Computed values

| Compound | Symmetry | Theory | Result |
|---|---|---|---|
| MgYIn2O | P4/mmm | r²SCAN | volume of the conventional unit cell (5 atoms) 109.6 Å³ |
| Cu2Pd6Ge | P-62m, no. 189 | r²SCAN | volume of the conventional unit cell 127.9 Å³; number of formula units Z 1; volume per atom 14.21 Å³ |
| Ge | Ia-3, no. 206 | MACE-MPA-0 (machine-learned potential) | volume of the conventional unit cell 347.2 Å³; number of atoms in the cell 16; volume per atom 21.70 Å³ |
| ringwoodite (Mg2SiO4) | - | PET-OMAD-S+D3(BJ) (machine-learned potential) | volume of the conventional unit cell 518.6 Å³; number of atoms in the cell 56; volume per atom 9.261 Å³ |
| MnLiPO | Pmma, no. 51 | PET-OMat-S (machine-learned potential) | volume of the conventional unit cell 114.2 Å³; number of atoms in the cell 8; volume per atom 14.28 Å³ |
| B2 GaNi | Pm-3m, no. 221 | PBE+rVV10L | volume of the conventional unit cell 24.55 Å³; number of formula units Z 1 |
| TiBa3O5 | I4/mcm, no. 140 | GGA-PBEsol | volume of the conventional unit cell (36 atoms) 623.9 Å³ |
| MoS2 | P-6m2, no. 187 | rev-vdW-DF2 | volume of the conventional unit cell 166.4 Å³; number of formula units Z 3 |
| Cu2LaMgGe2 | P-3m1, no. 164 | r²SCAN | volume of the conventional unit cell (Z = 1) 110.8 Å³ |
| RuAl5 | P-62m | optB88-vdW | volume of the conventional unit cell (Z = 1) 90.62 Å³; volume per atom 15.10 Å³ |
| ZrAg2TeO6 | R-3, no. 148 | r²SCAN | volume of the conventional unit cell (hexagonal axes, 30 atoms) 369.0 Å³ |
| Sn2Ir | Fm-3m, no. 225 | LDA | volume of the conventional unit cell (12 atoms) 251.7 Å³ |
| PtCaF | R-3m, no. 166 | GGA-PBEsol | volume of the conventional unit cell (hexagonal axes, 18 atoms) 332.4 Å³ |
| RuYSiO6 | P-31c, no. 163 | r²SCAN | volume of the conventional unit cell 203.0 Å³; number of formula units Z 2 |
| Sc2CoAl8 | P4/mmm | MACE-MPA-0 (machine-learned potential) | volume of the conventional unit cell 182.0 Å³; number of formula units Z 1 |
| SnIn3 | Fm-3m, no. 225 | PET-MAD-S 1.6 (machine-learned potential) | volume of the conventional unit cell 423.7 Å³; number of formula units Z 4; volume per atom 26.48 Å³ |
| Al5InAs6 | Pmm2, no. 25 | GFN1-xTB (tight binding) | volume of the conventional unit cell 267.2 Å³; number of atoms in the cell 12 |
| Hf3TiPt6 | Amm2 | r²SCAN | volume of the conventional unit cell 342.1 Å³; number of atoms in the cell 20 |
| rock-salt GeC | Fm-3m, no. 225 | GGA-PBEsol | volume of the conventional unit cell (8 atoms) 81.96 Å³; volume per atom 10.25 Å³ |
| C15 Fe2Lu | Fd-3m, no. 227 | MS2 | volume of the conventional unit cell (24 atoms) 350.6 Å³ |
| HgAg2GeTe4 | I-4, no. 82 | r2SCAN+rVV10 | volume of the conventional unit cell 507.0 Å³; number of formula units Z 2; volume per atom 31.69 Å³ |
| Li3Cl2I | I4/mmm, no. 139 | LDA | volume of the conventional unit cell 229.9 Å³; number of atoms in the cell 12; volume per atom 19.16 Å³ |
| AlZn2AgTe4 | I-42m, no. 121 | PET-OMat-S (machine-learned potential) | volume of the conventional unit cell 488.0 Å³; number of atoms in the cell 16 |
| 1T-NbS2 | - | r2SCAN+rVV10 | volume of the conventional unit cell (Z = 1) 58.19 Å³ |